First-principles data

Ca₂RhSn₆ (Amm2, orthorhombic) by r2SCAN meta-GGA -> partial DOS of Ca 3d states at EF per eV and Ca atom 0.39, partial DOS of Rh 4d states at EF per eV and Rh atom 0.74, partial DOS of Sn 5s states at EF per eV and Sn atom 0.038, partial DOS of Sn 5p states at EF per eV and Sn atom 0.45
V₃AuN (Imma, orthorhombic) by r2SCAN meta-GGA -> partial DOS of V 3d states at EF per eV and V atom 0.78, partial DOS of Au 5d states at EF per eV and Au atom 0.095, partial DOS of N 2p states at EF per eV and N atom 0.045
Ca₂Ni₃RuP₄ (P-4m2, tetragonal) by r2SCAN meta-GGA -> partial DOS of Ca 3d states at EF per eV and Ca atom 0.33, partial DOS of Ni 3d states at EF per eV and Ni atom 0.59, partial DOS of Ru 4d states at EF per eV and Ru atom 1.22, partial DOS of P 3p states at EF per eV and P atom 0.38
Ca₃Cu₄Sn₄ (C2/m, monoclinic) by r2SCAN meta-GGA -> partial DOS of Ca 3d states at EF per eV and Ca atom 0.39, partial DOS of Cu 3d states at EF per eV and Cu atom 0.11, partial DOS of Sn 5s states at EF per eV and Sn atom 0.030, partial DOS of Sn 5p states at EF per eV and Sn atom 0.65
AgIrAsO₆ (P-31c, trigonal) by r2SCAN meta-GGA -> partial DOS of Ag 4d states at EF per eV and Ag atom 0.63, partial DOS of Ir 5d states at EF per eV and Ir atom 0.87, partial DOS of As 4s states at EF per eV and As atom 0.025, partial DOS of As 4p states at EF per eV and As atom 0.030, partial DOS of O 2p states at EF per eV and O atom 0.22
LaPt₅ (P6/mmm, hexagonal) by r2SCAN meta-GGA -> partial DOS of La 5d states at EF per eV and La atom 0.21, partial DOS of La 4f states at EF per eV and La atom 0.053, partial DOS of Pt 5d states at EF per eV and Pt atom 0.62
CoGa₂Se₄ (P-3m1, trigonal) by r²SCAN+rVV10 -> partial DOS of Co 3d states at EF per eV and Co atom 0.51, partial DOS of Ga 4s states at EF per eV and Ga atom 0.009, partial DOS of Ga 4p states at EF per eV and Ga atom 0.029, partial DOS of Se 4p states at EF per eV and Se atom 0.13
MoCoNi₂ (Cmcm, orthorhombic) by r2SCAN meta-GGA -> partial DOS of Mo 4d states at EF per eV and Mo atom 0.99, partial DOS of Co 3d states at EF per eV and Co atom 0.56, partial DOS of Ni 3d states at EF per eV and Ni atom 0.60
Sr₂NiPt₃Sb₄ (P-4m2, tetragonal) by r2SCAN meta-GGA -> partial DOS of Sr 4d states at EF per eV and Sr atom 0.38, partial DOS of Ni 3d states at EF per eV and Ni atom 1.08, partial DOS of Pt 5d states at EF per eV and Pt atom 0.34, partial DOS of Sb 5s states at EF per eV and Sb atom 0.072, partial DOS of Sb 5p states at EF per eV and Sb atom 0.46
La₅CuGa₄ (P4/mmm, tetragonal) by r2SCAN meta-GGA -> partial DOS of La 5d states at EF per eV and La atom 0.89, partial DOS of La 4f states at EF per eV and La atom 0.10, partial DOS of Cu 3d states at EF per eV and Cu atom 0.18, partial DOS of Ga 4s states at EF per eV and Ga atom 0.036, partial DOS of Ga 4p states at EF per eV and Ga atom 0.49
Sc₂CrRu₅B₂ (P4/mbm, tetragonal) by r2SCAN meta-GGA -> partial DOS of Sc 3d states at EF per eV and Sc atom 0.30, partial DOS of Cr 3d states at EF per eV and Cr atom 0.64, partial DOS of Ru 4d states at EF per eV and Ru atom 0.77, partial DOS of B 2p states at EF per eV and B atom 0.19
MnFeSi2 (P4/mmm) by r2SCAN meta-GGA -> partial DOS of Mn 3d states at EF per eV and Mn atom 0.92, partial DOS of Fe 3d states at EF per eV and Fe atom 0.36, partial DOS of Si 3p states at EF per eV and Si atom 0.080
La4MgZn2Al (R-3m) by r2SCAN meta-GGA -> partial DOS of La 5d states at EF per eV and La atom 1.46, partial DOS of La 4f states at EF per eV and La atom 0.15, partial DOS of Zn 3d states at EF per eV and Zn atom 0.016, partial DOS of Al 3p states at EF per eV and Al atom 0.74
Hf₅Co₄Pt (P4/mmm, tetragonal) by r2SCAN meta-GGA -> partial DOS of Hf 5d states at EF per eV and Hf atom 0.66, partial DOS of Co 3d states at EF per eV and Co atom 0.21, partial DOS of Pt 5d states at EF per eV and Pt atom 0.37
Sr₄Ge₂Bi₅ (P2/m, monoclinic) by r²SCAN+rVV10 -> partial DOS of Sr 4d states at EF per eV and Sr atom 0.24, partial DOS of Ge 4s states at EF per eV and Ge atom 0.062, partial DOS of Ge 4p states at EF per eV and Ge atom 0.36, partial DOS of Bi 6s states at EF per eV and Bi atom 0.031, partial DOS of Bi 6p states at EF per eV and Bi atom 0.47
CaCu₂Si₂ (P4/nmm, tetragonal) by r2SCAN meta-GGA -> partial DOS of Ca 3d states at EF per eV and Ca atom 0.27, partial DOS of Cu 3d states at EF per eV and Cu atom 0.13, partial DOS of Si 3p states at EF per eV and Si atom 0.42
GdZnAl (P6₃/mmc, hexagonal) by r2SCAN meta-GGA -> partial DOS of Gd 5d states at EF per eV and Gd atom 0.73, partial DOS of Gd 4f states at EF per eV and Gd atom 0.026, partial DOS of Zn 3d states at EF per eV and Zn atom 0.014, partial DOS of Al 3p states at EF per eV and Al atom 0.37
LaCuZnGe₂ (I-4m2, tetragonal) by r2SCAN meta-GGA -> partial DOS of La 5d states at EF per eV and La atom 0.50, partial DOS of La 4f states at EF per eV and La atom 0.13, partial DOS of Cu 3d states at EF per eV and Cu atom 0.097, partial DOS of Zn 3d states at EF per eV and Zn atom 0.013, partial DOS of Ge 4s states at EF per eV and Ge atom 0.035, partial DOS of Ge 4p states at EF per eV and Ge atom 0.23
Ba₂Pt₆SiAs (R-3m, rhombohedral) by r2SCAN meta-GGA -> partial DOS of Ba 5d states at EF per eV and Ba atom 0.28, partial DOS of Pt 5d states at EF per eV and Pt atom 0.27, partial DOS of Si 3p states at EF per eV and Si atom 0.39, partial DOS of As 4s states at EF per eV and As atom 0.084, partial DOS of As 4p states at EF per eV and As atom 0.15
Mo3CrGa2C2 (P3m1) by r2SCAN meta-GGA -> partial DOS of Mo 4d states at EF per eV and Mo atom 0.68, partial DOS of Cr 3d states at EF per eV and Cr atom 0.62, partial DOS of Ga 4s states at EF per eV and Ga atom 0.024, partial DOS of Ga 4p states at EF per eV and Ga atom 0.14, partial DOS of C 2p states at EF per eV and C atom 0.068
La₁₀Y₉S₂₇ (C2/m, monoclinic) by r2SCAN meta-GGA -> partial DOS of La 5d states at EF per eV and La atom 0.23, partial DOS of La 4f states at EF per eV and La atom 0.054, partial DOS of Y 4d states at EF per eV and Y atom 0.14, partial DOS of S 3p states at EF per eV and S atom 0.013
Nb3CS3 (P21/m) by r2SCAN meta-GGA -> partial DOS of Nb 4d states at EF per eV and Nb atom 0.55, partial DOS of C 2p states at EF per eV and C atom 0.055, partial DOS of S 3p states at EF per eV and S atom 0.12
Zr₆Co₂Sn (Immm, orthorhombic) by r2SCAN meta-GGA -> partial DOS of Zr 4d states at EF per eV and Zr atom 1.06, partial DOS of Co 3d states at EF per eV and Co atom 0.68, partial DOS of Sn 5s states at EF per eV and Sn atom 0.017, partial DOS of Sn 5p states at EF per eV and Sn atom 0.24
Cr₂CoPt₉ (P4/mmm, tetragonal) by r2SCAN meta-GGA -> partial DOS of Cr 3d states at EF per eV and Cr atom 1.13, partial DOS of Co 3d states at EF per eV and Co atom 0.70, partial DOS of Pt 5d states at EF per eV and Pt atom 0.99
Mg₂Pt₃Ga₂ (R-3m, rhombohedral) by r2SCAN meta-GGA -> partial DOS of Pt 5d states at EF per eV and Pt atom 0.14, partial DOS of Ga 4s states at EF per eV and Ga atom 0.039, partial DOS of Ga 4p states at EF per eV and Ga atom 0.27
ScTiPt2Cu2Al2 (P-4m2) by r2SCAN meta-GGA -> partial DOS of Sc 3d states at EF per eV and Sc atom 0.72, partial DOS of Ti 3d states at EF per eV and Ti atom 1.22, partial DOS of Pt 5d states at EF per eV and Pt atom 0.22, partial DOS of Cu 3d states at EF per eV and Cu atom 0.19, partial DOS of Al 3p states at EF per eV and Al atom 0.36
Ba₃Rh₂In₃ (Cmcm, orthorhombic) by r2SCAN meta-GGA -> partial DOS of Ba 5d states at EF per eV and Ba atom 0.55, partial DOS of Rh 4d states at EF per eV and Rh atom 0.57, partial DOS of In 5s states at EF per eV and In atom 0.042, partial DOS of In 5p states at EF per eV and In atom 0.72
Hf₃Mn₂Au (P4/mmm, tetragonal) by r2SCAN meta-GGA -> partial DOS of Hf 5d states at EF per eV and Hf atom 0.82, partial DOS of Mn 3d states at EF per eV and Mn atom 1.20, partial DOS of Au 5d states at EF per eV and Au atom 0.11
TiPd₂Zn (Pmmn, orthorhombic) by r2SCAN meta-GGA -> partial DOS of Ti 3d states at EF per eV and Ti atom 1.21, partial DOS of Pd 4d states at EF per eV and Pd atom 0.22, partial DOS of Zn 3d states at EF per eV and Zn atom 0.011
AcPt₂Pb (Pmma, orthorhombic) by r2SCAN meta-GGA -> partial DOS of Ac 6d states at EF per eV and Ac atom 0.32, partial DOS of Ac 5f states at EF per eV and Ac atom 0.062, partial DOS of Pt 5d states at EF per eV and Pt atom 0.17, partial DOS of Pb 6s states at EF per eV and Pb atom 0.048, partial DOS of Pb 6p states at EF per eV and Pb atom 0.39
Y₃ScMg₆ (P2₁/m, monoclinic) by r2SCAN meta-GGA -> partial DOS of Y 4d states at EF per eV and Y atom 1.27, partial DOS of Sc 3d states at EF per eV and Sc atom 1.56
Y₂CoNi₃Ga₄ (P-4m2, tetragonal) by r2SCAN meta-GGA -> partial DOS of Y 4d states at EF per eV and Y atom 0.74, partial DOS of Co 3d states at EF per eV and Co atom 0.72, partial DOS of Ni 3d states at EF per eV and Ni atom 0.54, partial DOS of Ga 4s states at EF per eV and Ga atom 0.044, partial DOS of Ga 4p states at EF per eV and Ga atom 0.43